HfIn3N4 [Pm-3m, #221]
functional: PBEsol
cell volume V: 100.9 Å³
number of formula units Z: 1
volume per atom: 12.61 Å³

BiPd [P21/c, #14]
functional: PBEsol
cell volume: 338.3 Å³
number of atoms in the cell: 16

Mg5ZnS6 [R3, #146]
functional: LDA
unit cell volume (hexagonal axes): 769.3 Å³
number of atoms in the cell: 36

GeSnS2Se2 [P3m1, #156]
functional: PBE+D3(BJ)
volume of the conventional unit cell: 134.5 Å³
number of formula units Z: 1

lacunar spinel AlV4S8 [F-43m, #216]
functional: rVV10
volume of the unit cell: 915.7 Å³
number of formula units Z: 4

HfZrV2N4 [P3m1]
functional: rev-vdW-DF2
conventional cell volume: 101.2 Å³
number of atoms in the cell: 8

LiIr3CuZn [P-6, #174]
functional: PBE
unit cell volume (Z = 1): 82.02 Å³

RbK2TbV2O8 [P-3m1, #164]
functional: r2SCAN+rVV10
cell volume (Z = 1): 230.0 Å³
volume per atom: 16.43 Å³

MgSn3N4 [I4/mmm, #139]
functional: WC
volume of the unit cell: 208.8 Å³
number of atoms in the cell: 16

t-tellurium
functional: CHGNet 0.3.0+D3(BJ) (machine-learned potential)
unit cell volume (3 atoms): 100.8 Å³
volume per atom: 33.59 Å³

V3Mn2Ru [P-3m1]
functional: r²SCAN
unit-cell volume (6 atoms): 80.88 Å³

GeAs2S2Te2 [Imm2, #44]
functional: PBE
volume of the unit cell: 357.9 Å³
number of formula units Z: 2

FePdOCl3 [P21/m]
functional: r2SCAN+U+rVV10
conventional cell volume: 235.8 Å³
number of formula units Z: 2

spinel cobalt(II) chromite [Fd-3m, #227]
functional: SevenNet-0 (machine-learned potential)
remark: not the ground state
volume of the conventional unit cell (56 atoms): 609.5 Å³

WFe5 [P-62m]
functional: SevenNet-0 (machine-learned potential)
unit cell volume: 71.01 Å³
number of atoms in the cell: 6

LaRhZn [C2/m, #12]
functional: r²SCAN
unit cell volume (12 atoms): 253.1 Å³

Ta3Nb5 [P4/mmm]
functional: r²SCAN
conventional cell volume: 144.3 Å³
number of formula units Z: 1
volume per atom: 18.04 Å³

PtAg3 [Pm-3m, #221]
functional: vdW-DF-cx
conventional cell volume (4 atoms): 65.73 Å³

SnNF [F-43m, #216]
functional: PET-MAD-S 1.6 (machine-learned potential)
unit cell volume (Z = 4): 141.3 Å³

CuInSnSe4 [I-4, #82]
functional: HSE06
unit-cell volume: 383.0 Å³
number of formula units Z: 2

C2H5N5 [P21/c, #14]
functional: r2SCAN+rVV10
unit cell volume: 398.4 Å³
number of atoms in the cell: 48
volume per atom: 8.300 Å³

EuAgSn3 [I4mm]
functional: r²SCAN
volume of the unit cell (Z = 2): 275.9 Å³

RbCuPaSe3 [Cmcm, #63]
functional: r2SCAN+rVV10
volume of the conventional unit cell (Z = 4): 665.0 Å³
volume per atom: 27.71 Å³

ThZr5GeN2Te [Pmmn]
functional: r²SCAN
cell volume V (20 atoms): 378.6 Å³

SrAuO2 [R-3m]
functional: HSE06
conventional cell volume (hexagonal axes): 240.5 Å³
number of atoms in the cell: 12
volume per atom: 20.04 Å³

Li2AgIn2AlTe6 [I-42d]
functional: r²SCAN
unit cell volume: 1558 Å³
number of atoms in the cell: 48

TaNb3Co2Si4 [C2, #5]
functional: r²SCAN
volume of the conventional unit cell: 279.4 Å³
number of formula units Z: 2

VRh7 [Fm-3m]
functional: r2SCAN+rVV10
cell volume: 430.5 Å³
number of atoms in the cell: 32

PtTi2Te4 [C2/m]
functional: r2SCAN+rVV10
unit cell volume (14 atoms): 333.1 Å³
volume per atom: 23.79 Å³

ordered PbTe0.5S0.5 [R-3m, #166]
functional: r²SCAN
conventional cell volume (hexagonal axes): 366.1 Å³
number of atoms in the cell: 12

silver metaniobate (AgNbO3) [Pbcm, #57]
functional: r2SCAN+D4
cell volume (Z = 8): 485.2 Å³

FeNi2 [I4/mmm, #139]
functional: r²SCAN
volume of the unit cell: 65.67 Å³
number of atoms in the cell: 6